Computed values

Experiment gives HgSe (F-43m) a Debye temperature of 151 K (zincblende, from elastic constants, low-temperature limit).
Task: estimate the Stillinger-Weber (force field) result for zinc-blende HgSe [F-43m, No. 216].
Answer: longitudinal speed of sound in a polycrystal 3.050 km/s, transverse speed of sound in a polycrystal 1.510 km/s and elastic Debye temperature 165.9 K

Task: estimate the GGA-PBEsol result for NbW2Mo3 [Amm2, No. 38].
Answer: longitudinal speed of sound in a polycrystal 5.833 km/s, transverse speed of sound in a polycrystal 3.110 km/s and elastic Debye temperature 412.6 K

Q: What does GGA-PBEsol give for KBaRu2O6 [Pmmm, No. 47]?
A: The longitudinal speed of sound in a polycrystal is 6.644 km/s, the transverse speed of sound in a polycrystal is 3.531 km/s and the elastic Debye temperature is 512.0 K.

Q: What does PET-OMAD-S (machine-learned potential) give for TiTe2 [Fd-3m]?
A: The longitudinal speed of sound in a polycrystal is 3.236 km/s, the transverse speed of sound in a polycrystal is 1.702 km/s and the elastic Debye temperature is 191.4 K.

Task: estimate the PET-MAD-S 1.6 (machine-learned potential) result for BaSrGa [F-43m, No. 216].
Answer: longitudinal speed of sound in a polycrystal 2.697 km/s, transverse speed of sound in a polycrystal 1.515 km/s and elastic Debye temperature 143.1 K

Q: What does HSE06 hybrid DFT give for InGaAl4P2Sb4 [Cm, No. 8]?
A: The longitudinal speed of sound in a polycrystal is 5.040 km/s, the transverse speed of sound in a polycrystal is 2.882 km/s and the elastic Debye temperature is 318.2 K.

Q: What does PET-OMAD-S (machine-learned potential) give for LiCu2Si [Fm-3m, No. 225]?
A: The longitudinal speed of sound in a polycrystal is 5.457 km/s, the transverse speed of sound in a polycrystal is 2.915 km/s and the elastic Debye temperature is 430.0 K.

Q: What does GGA-PBEsol give for Co3NiV2Si6 [Fmm2, No. 42]?
A: The longitudinal speed of sound in a polycrystal is 7.544 km/s, the transverse speed of sound in a polycrystal is 3.988 km/s and the elastic Debye temperature is 566.8 K.

Q: What does GGA-PBEsol give for Nb2CoSb [P21/m]?
A: The longitudinal speed of sound in a polycrystal is 5.327 km/s, the transverse speed of sound in a polycrystal is 2.633 km/s and the elastic Debye temperature is 341.6 K.

Task: estimate the GGA-PBEsol result for KNa2Au3C6 [C2/m].
Answer: longitudinal speed of sound in a polycrystal 3.778 km/s, transverse speed of sound in a polycrystal 2.051 km/s and elastic Debye temperature 251.6 K

In the lab, Nb3Sn (Pm-3n) shows a Debye temperature of 234 K (A15).
Q: What does PET-OMat-S (machine-learned potential) give for cubic Nb3Sn (remark: doubtful: the cell is unstable against strain in DFT)?
A: The longitudinal speed of sound in a polycrystal is 4.629 km/s, the transverse speed of sound in a polycrystal is 1.811 km/s and the elastic Debye temperature is 229.4 K.

Task: estimate the GGA-PBEsol result for Mg3Zr2TiN6 [C2/m].
Answer: longitudinal speed of sound in a polycrystal 8.738 km/s, transverse speed of sound in a polycrystal 5.289 km/s and elastic Debye temperature 787.6 K

Q: What does GGA-PBEsol give for Co3RhAs4 [Pm, No. 6]?
A: The longitudinal speed of sound in a polycrystal is 5.682 km/s, the transverse speed of sound in a polycrystal is 3.025 km/s and the elastic Debye temperature is 422.6 K.

Q: What does GGA-PBEsol give for Zr2Ni2Si [Immm, No. 71]?
A: The longitudinal speed of sound in a polycrystal is 5.830 km/s, the transverse speed of sound in a polycrystal is 2.777 km/s and the elastic Debye temperature is 375.9 K.

Q: What does PET-OMAD-S (machine-learned potential) give for AlInGaBAs4 [Pm, No. 6]?
A: The longitudinal speed of sound in a polycrystal is 4.934 km/s, the transverse speed of sound in a polycrystal is 2.779 km/s and the elastic Debye temperature is 331.4 K.

Q: What does GGA-PBEsol give for GaAlBP3 [Cm, No. 8]?
A: The longitudinal speed of sound in a polycrystal is 7.682 km/s, the transverse speed of sound in a polycrystal is 4.509 km/s and the elastic Debye temperature is 578.4 K.

Q: What does GGA-PBEsol give for MnNi5 [Cmmm, No. 65]?
A: The longitudinal speed of sound in a polycrystal is 6.221 km/s, the transverse speed of sound in a polycrystal is 3.419 km/s and the elastic Debye temperature is 515.7 K.